Simulation summary

| crystal | space group | case | theory | remark | result | expt. |
|---|---|---|---|---|---|---|
| dipotassium triselenide | Cmc2_1, No. 36 | - | HSE06 with spin–orbit coupling | - | intrinsic Seebeck coefficient at 900 K -714 uV/K | - |
| HfZr3NbN5 | Cm | C substituting for N (site 5 of 5), 1 in 15 | OFR2 | doubtful: it includes the strain energy of another functional's geometry | ΔE_sub 1.24 eV | - |
| Ag2NOF7 | C2, No. 5 | - | r2SCAN+rVV10 | - | magnetic moment per atom 0.00 Bohr magnetons per atom | - |
| Pnma YScO3(110)/Pmc2_1 AlGaN2(100) [wurtzite (11-20)] heterojunction | - | - | r2SCAN+rVV10 with HSE06 band edges | - | band offset VBM(film) − VBM(substrate) -1.21 eV; band offset CBM(film) − CBM(substrate) 0.703 eV | - |
| zinc(II) oxide | Cmmm, No. 65 | - | HSE06 | - | computed minimum direct band gap 2.41 eV | ZnO (wurtzite, P63mc): band gap 3.37 eV (bulk) |
| MnF3 | C2/c | (100) surface, ending in half a plane of F over F and Mn, from the bulk band edges | HSE06 | - | E_vac − E_CBM 6.74 eV | - |
| Li2Pb3Br8 | C2/m, No. 12 | - | r2SCAN+rVV10 | - | mean Bader effective charge QB of Li 0.90 e; mean Bader effective charge QB of Pb 1.20 e; mean Bader effective charge QB of Br -0.68 e | - |
| KCu2TaS4 | Ama2, No. 40 | - | r2SCAN | - | average Bader volume of K 23.7 Å3; average Bader volume of Cu 13.8 Å3; average Bader volume of Ta 13.9 Å3; average Bader volume of S 31.1 Å3 | - |
| Mg7Zn8In5N5S15 | Pmc2_1, No. 26 | - | r2SCAN | - | magnetic moment per atom 0.00 Bohr magnetons per atom | - |
| CsNaCoCl4 | P2_1/m, No. 11 | - | r2SCAN+U+rVV10 | - | formation energy per atom -1.70 eV/atom | - |
| Rb2Sc2ZrTe6 | C2/m | - | r2SCAN+rVV10 shifted to the HSE06 gap | - | computed E_onset − Eg 0.54 eV; direct optical absorption onset E_onset at 10 μm⁻¹ 1.66 eV; α_direct at λ = 589 nm 16 per μm; η_max of an ideal 0.5 μm thick solar cell (direct transitions only) 17.8 % | - |
| Hf2ZrS4Se2 | P-3m1, No. 164 | - | r2SCAN+D3(BJ) | - | crystal density 5.827 g cm⁻³; average nearest-neighbor distance ⟨dNN⟩ 2.586 angstrom; cell parameter a 3.673 angstrom; c-axis length 17.92 angstrom; average distance from the Zr site to its 6 nearest neighbors 2.666 angstrom | - |
| KLi2AgI4 | I-42m | - | r2SCAN+rVV10 | - | mean atomic volume 33.9 Å³ per atom | - |
| Ca5Bi2Sb2 | Cmce, No. 64 | - | r2SCAN+rVV10 | - | average Bader volume of Ca 15.7 Å3; average Bader volume of Bi 53.8 Å3; average Bader volume of Sb 46.4 Å3 | - |
| PtTiO4 | I4_1md, No. 109 | positive charge carriers (holes) | r2SCAN with spin–orbit coupling | The undoped crystal's own electrons and holes change the coefficient by 10 μV/K or more up to 10¹⁹ per cm³ at 900 K, and the second set's often at heavier doping and lower temperature too. Those values hang on the gap, and on giving electrons and holes the same relaxation time. r2SCAN usually makes a gap too narrow. HSE06 gives these bands a gap of 2.34 eV | S (600 K, doping 1e+18 cm⁻³) 723 uV/K; S (600 K, doping 1e+19 cm⁻³) 525 uV/K; S (600 K, doping 1e+20 cm⁻³) 328 uV/K; S (600 K, doping 1e+21 cm⁻³) 145 uV/K | - |
| UAsS | P4/nmm, No. 129 | - | r2SCAN | - | bare Drude plasma energy 4.13 eV; lowest bare plasma energy over all polarisations 0.76 eV; lowest plasmon excitation energy 17.97 eV; fraction of incident sunlight absorbed by an opaque specimen 50 %; width of the hyperbolic frequency range 0.26 eV | - |